First-principles data

1. B2 RhAl: LDA unit cell volume (2 atoms) 25.64 Å³
2. Ta2S5 in Pmm2, #25: SevenNet-0 (machine-learned potential) unit cell volume 316.4 Å³, number of formula units Z 2, volume per atom 22.60 Å³
3. Pb3Ge3STe5 in Pmmm: SevenNet-0 (machine-learned potential) unit cell volume 366.8 Å³, number of atoms in the cell 12, volume per atom 30.56 Å³
4. V8Cr in I4/mmm: r2SCAN volume of the unit cell (Z = 2) 236.7 Å³
5. Zn3HgS4 in P63mc: PBEsol volume of the conventional unit cell 330.3 Å³, number of formula units Z 2
6. RuAsSb in Pmn21: PET-OMat-S (machine-learned potential) conventional cell volume (6 atoms) 116.7 Å³, volume per atom 19.45 Å³
7. Tl2UPuBr8 in P2/m: r2SCAN+U unit cell volume (Z = 1) 478.7 Å³
8. Cu2TiO4 in P2/m, #10: r2SCAN unit cell volume (14 atoms) 149.4 Å³
9. PdPtAs4 in P2_1/c, #14: PBEsol cell volume (12 atoms) 214.3 Å³
10. InGaP2 in R-3m, #166: HSE06 unit-cell volume (hexagonal axes) 556.5 Å³, number of formula units Z 6
11. NbTaRuC in P-6m2, #187: optB88-vdW conventional cell volume 112.1 Å³, number of atoms in the cell 8
12. BaY2Ga6 in P6/mmm, #191: PBE cell volume V (9 atoms) 212.8 Å³